the Sc-Ta-Ir compound ScTaIr₂ (#6) was studied in r²SCAN, where its conventional cell volume (4 atoms) equals 65.80 Å³.

Within r²SCAN+rVV10, the Y-Au-Zn compound Y₄Au₃Zn (#123) is found to have a unit cell volume of 180.8 Å³ and a number of atoms in the cell of 8.

Within PBEsol, BaPbTi2O6 (Pmm2) is found to have a unit cell volume (Z = 1) of 126.4 Å³ and a volume per atom of 12.64 Å³.

Within EAM (force field), PtNi4 (I4/m) is found to have a cell volume of 113.0 Å³ and a number of formula units Z of 2.